First-principles data

At the GW (G₀W₀@r²SCAN) level, rhombohedral In₃Ga₅P₂As₆ (space group R3m) (+0.8% (0001) biaxial strain) shows a calculated band gap of 0.75 eV.

According to r²SCAN+rVV10 and r²SCAN, BaCu2SiSe3S (space group P1) has a main Raman peak position of 263 cm-1, an area % of the strongest Raman peak of 26, a Raman efficiency of the strongest peak of 1200 ×10⁻⁹ per cm per sr, a Raman scattering efficiency integrated over the whole spectrum of 4700 ×10⁻⁹ per cm per sr and an average high-frequency dielectric constant ε∞ of 6.39.

At the DFT (r2SCAN) level, orthorhombic MnNi₂Ge₃ (space group Cmmm) shows a Ni quadrupolar coupling constant CQ (absolute value) of 9.40 MHz and a max. NQR freq. (Ni) of 4.96 MHz.

At the HSE03 level, orthorhombic YGe₃ (space group Cmcm) (remark: without LO-TO splitting) shows a highest-frequency Γ mode without LO–TO splitting of 254 cm-1.

At the vdW-DF-cx+SOC level, RuZn (space group P4/mmm) (on the lattice of FeZn) shows a DOS within ~0.2 eV of EF of 1.216 states/eV per atom.

According to DFT (PBEsol), hexagonal ScTe (space group P6₃/mmc) has a lowest optical-branch frequency at the BZ center (negative for an imaginary mode) of 77.11 cm-1.

According to r²SCAN+D4, at 0 K, by one route, tetragonal Bi₂Se₂Cl₇ (space group P4/n) has a spontaneous polarization Ps of 0 μC/cm2.

According to the study of adsorption in HSE06+D4 (starting from r²SCAN's structures), the (101̄1) surface plane of hexagonal close-packed Zr has an energy of adsorption of CO from the D4-corrected HSE06 hybrid functional of -4.31 eV.